ordered Ta0.5Nb0.5Co2 (P-3m1, no. 164), P-3m1 atomic arrangement with 38% mixed pairs; PBEsol+DMFT; electronic specific-heat coefficient γ: 19.599 mJ/(mol K²)
ZrTa4S8 (P63/mmc, no. 194); r2SCAN; energy above hull (E_hull): 0.0 meV per atom; atomization energy per atom: 6.11 eV/atom; total DOS at the Fermi energy: 0.08 per eV per atom; bare Sommerfeld coefficient: 2.6 mJ/(mol K²); ρ: 7.16 g/cm^3; ΔEf with SOC: -1.401 eV/atom
SrPtZn (P-6m2, no. 187); r2SCAN; energy above hull (E_hull): 12 meV per atom; atomization energy per atom: 3.75 eV/atom; total DOS at the Fermi energy: 0.34 per eV per atom; bare Sommerfeld coefficient: 2.43 mJ/(mol K²); ρ: 8.16 g/cm^3; ΔEf with SOC: -0.730 eV/atom
Ni3AuSi6 (R-3m, no. 166); r2SCAN; constant-volume heat capacity at 50 K: 35 J/(mol K); constant-volume heat capacity at 100 K: 96 J/(mol K); constant-volume heat capacity at 200 K: 182 J/(mol K); constant-volume heat capacity at 298 K: 214 J/(mol K); constant-volume heat capacity at 600 K: 240 J/(mol K); constant-volume heat capacity at 1000 K: 246 J/(mol K)